First-principles data

* S61Ge21Si18 glass: r2SCAN+rVV10 (remark: a learned potential made the glass) high-frequency dielectric constant 5.16, static permittivity ε_s 8.52
* Ge50Se31Te19 glass: r2SCAN+rVV10 (remark: a learned potential made the glass) high-frequency dielectric constant 15.0, static permittivity ε_s 27.4
* SiO2–B2O3–CaO–Al2O3 glass (62.8 mol% SiO2, 13.4 mol% B2O3, 20.9 mol% CaO, 2.9 mol% Al2O3): r2SCAN+rVV10 (remark: a learned potential made the glass) high-frequency dielectric constant 2.35, static permittivity ε_s 5.33
* amorphous Ga23Ge10Se54S13: r2SCAN+rVV10 (remark: a learned potential made the glass) high-frequency dielectric constant 6.66, static permittivity ε_s 10.8
* Se59Ge33Te8 glass: r2SCAN+rVV10 (remark: a learned potential made the glass) high-frequency dielectric constant 7.07, static permittivity ε_s 11.4
* amorphous Ta73Si27 oxide: r2SCAN+rVV10 (remark: a learned potential made the glass) high-frequency dielectric constant 3.53, static permittivity ε_s 12.7
* Se39Si32Ge29 glass: r2SCAN+rVV10 (remark: a learned potential made the glass) high-frequency dielectric constant 10.4, static permittivity ε_s 13.8
* Se71Ge23In6 glass: r2SCAN+rVV10 (remark: a learned potential made the glass) high-frequency dielectric constant 6.45, static permittivity ε_s 9.83
* In2O3–Ga2O3–SnO2–WO3 glass (44.4 mol% In2O3, 16.9 mol% Ga2O3, 22.6 mol% SnO2, 16.1 mol% WO3): r2SCAN+rVV10 (remark: a learned potential made the glass) high-frequency dielectric constant 4.27, static permittivity ε_s 18.3
* In2O3-Ga2O3-ZnO glass (molar ratio 29.5:25.6:45): r2SCAN+rVV10 (remark: a learned potential made the glass) high-frequency dielectric constant 4.15, static permittivity ε_s 14.9
* SnO2-ZnO glass (molar ratio 52:48): r2SCAN+rVV10 (remark: a learned potential made the glass) high-frequency dielectric constant 4.23, static permittivity ε_s 14.3
* TiO2–Ga2O3 glass (68.4 mol% TiO2, 31.6 mol% Ga2O3): r2SCAN+rVV10 (remark: a learned potential made the glass) high-frequency dielectric constant 4.52, static permittivity ε_s 18.9
* Ta2O5–HfO2–SrO–ZrO2 glass (26.6 mol% Ta2O5, 38 mol% HfO2, 19 mol% SrO, 16.5 mol% ZrO2): r2SCAN+rVV10 (remark: a learned potential made the glass) high-frequency dielectric constant 4.13, static permittivity ε_s 18.4
* Al0.88Si0.12O0.62N0.62 glass: r2SCAN+rVV10 (remark: a learned potential made the glass) high-frequency dielectric constant 3.52, static permittivity ε_s 9.13